First-principles data

compound & symmetry & method & result \\
\hline
K2NaGeOF5 & I4mm & G0W0+BSE & lowest direct exciton binding energy 1.877 eV; spectral position of the lowest-energy bright exciton 5.409 eV; refractive index n at 589 nm with electron-hole interaction 1.479 \\
CdNiPuO$_6$ & C2/c & r2SCAN+U & energy above the convex hull 77 meV/atom; mass density 7.53 g/cm³; formation energy per atom including spin-orbit coupling -1.816 eV per atom \\
Na$_3$InV$_2$O$_8$ & C2/m & r2SCAN & magnitude of C$_Q$(V) 1.32 MHz; highest NQR transition frequency for V 0.282 MHz \\
SrIn$_2$ZrN$_4$ & R-3m & r2SCAN & computed VBM–CBM gap 0.93 eV \\